Computed values

Calculations on I4/mmm CaO2(001) on Pm-3m SrTiO3(110) with r2SCAN+rVV10 yield an ideal work of separation (W_sep) of 1.07 J m-2, a shortest distance across the interface of 2.15 angstrom and an interface dipole (ID) of -1.03 eV.
With r2SCAN+U, we obtain for inverse weberite MnGaF5·2H2O a dE_g/dP of -35.4 meV/GPa, a computed band gap volume deformation potential of 2.06 eV, a computed dE_g^dir/d ln V of 2.08 eV, a volume dependence of the magnetic moment, ∂ln m/∂ln V of 0.01 and a modulus of hydrostatic compression of 58.2 GPa.
With r2SCAN, we obtain for LiKSi4N6 (#8) a density of 3.09 g/cc and a cohesive energy (E_coh) of 5.32 eV per atom.
With PBE+D3, we obtain for C16 NiZr2 (#140) a net magnetic moment μ of 0.0 μ_B/atom.
Calculations on Sn4Pd2Ni (#166) with r2SCAN yield an interband contribution to ε2 at 0.5 eV of 28, an interband contribution to ε2 at 0.75 eV of 45, an interband contribution to ε2 at 1 eV of 30, an interband contribution to ε2 at 1.25 eV of 21, an interband contribution to ε2 at 1.5 eV of 22 and an interband contribution to ε2 at 2 eV of 23.
With r2SCAN, we obtain for hexagonal GdO3H3 a Weiss temperature of -1.8 K.
Calculations on LaSbS3 (Pnma) with r2SCAN yield a computed direct gap Eg^dir of 1.34 eV and a computed band gap with SOC of 1.20 eV.
With r2SCAN, we obtain for AlGa8 (#2) an elastic tensor component C44 of 15.0 GPa, an elastic tensor component C55 of 16.2 GPa, an elastic tensor component C66 of 16.4 GPa, an elastic tensor component C14 of 3.3 GPa, an elastic tensor component C15 of -5.6 GPa and an elastic tensor component C16 of -7.0 GPa.
With SG4, we obtain for AlIn2Cu3O6 (#12) (remark: doubtful) an orientationally averaged effective hole mass (harmonic average) of 6.006 m_e.
With LDA+U, we obtain for MnBaCO3F2 (#176) (ferromagnetically ordered) a net magnetic moment μ of 0.6 μ_B/atom.
With r2SCAN, we obtain for Co3Hf2Y (#123) a formation energy from the elements of -0.3 eV per atom.
With r2SCAN+rVV10, we obtain for KCd4SbP2 (R-3m) a nearest-neighbour Cd–P distance of 2.57 angstrom, a nearest-neighbour Cd–Sb distance of 2.90 angstrom and a nearest-neighbour K–P distance of 3.36 angstrom.
With r2SCAN, we obtain for Tl2B4O7 (P-1) an electron effective mass along a direction 20° from [1−10] of 2.3 m_e, an electron effective mass along a direction 25° from [110] of 6.0 m_e and an electron effective mass at 16° from the c axis of 12 m_e.
Calculations on CaHCl2 (#12) with r2SCAN+rVV10 yield a magnitude of the H quadrupole coupling constant of 0.212 MHz and a highest ν_NQR(H) of 0.163 MHz.
With r2SCAN+rVV10, we obtain for Fr2SeBr4 (#139) an EFG Vzz (Fr) of -10.2 ×10²¹ V/m², an asymmetry parameter η of the Fr EFG tensor of 0.00, an EFG Vzz (Se) of -100 ×10²¹ V/m², an asymmetry parameter η of the Se EFG tensor of 0.00, an EFG Vzz (Br) of 39.3 ×10²¹ V/m² and an asymmetry parameter η of the Br EFG tensor of 0.01.
With PBEsol, we obtain for Al2Fe3Ti (#123) (biaxially strained by -2.4% in the (001) plane) a lattice parameter a of 2.812 angstrom, a lattice parameter c of 8.744 angstrom, a density of 6.468 g/cc, an average nearest-neighbor distance of 2.460 angstrom, a shortest Ti–X distance (X in the first shell) of 2.467 angstrom and a longest Ti–neighbour distance in the first coordination sphere of 2.467 angstrom.
With r2SCAN+rVV10, we obtain for Au4GaBi5 (C2/m) a Drude plasma energy ħΩ_p of 4.74 eV, a r.m.s. Fermi speed of 7.17 ×10⁵ m/s, an electrical resistivity times electron MFP of 17.1 ×10⁻¹⁶ Ω m², a lowest Drude plasma frequency of 4.13 eV, a highest plasma frequency ωp in any direction of 5.18 eV and a resistivity–mean free path product along the best axis of 15.1 ×10⁻¹⁶ Ω m².
Calculations on MoLa4SeS2Te8 (#8) with r2SCAN+D3(BJ) (remark: doubtful: it includes the strain energy of another functional's geometry) yield a formation energy from the elements of -1.1 eV per atom.
Calculations on InBiTl2Br6 (#146) with r2SCAN+rVV10 yield an E_hull of 83 meV per atom, a cohesive energy (E_coh) of 2.71 eV per atom, a density of 5.68 g/cc and an E_form (SOC) of -0.757 eV per atom.
With r2SCAN, we obtain for Sr3Mg2Sn9 (Immm) an interband contribution to ε2 at 3 eV of 15 and an interband contribution to ε2 at 5 eV of 4.3.
With r2SCAN, we obtain for Al2InPt2PdZr3 (#38) an atomic volume of 18 Å^3/atom.
With HSE06+BSE, we obtain for AgLuKFrCl6 (#216) (remark: doubtful) an Eb (lowest direct exciton) of 1.883 eV.
Calculations on NpSe4Br6 (#2) with r2SCAN+rVV10 yield an electron effective mass at 5° from the c axis of 0.54 m_e, an effective electron mass at 4° to the a direction of 2.6 m_e and an electron effective mass m* along a direction tilted 5° from the reciprocal axis b* of 16 m_e.
Calculations on MnNa2GeF6 (#146) with HSE06 yield a computed electronic band gap of 4.5 eV.